Simulation summary

We ran GGA-PBEsol on wurtzite GaN (sheared by +1.5% between the [0001] and [1-100] axes) and found that its elastic strain energy is 0.735 meV atom⁻¹ and its tangential stress is 1.382 GPa.
When tetragonal SnGe2Si5 (space group P-42m, No. 111) (ε_[001] = +2%, uniaxial) is calculated with LAK, the elastic strain energy is 3.320 meV atom⁻¹ and the tension-positive uniaxial stress is 2.343 GPa.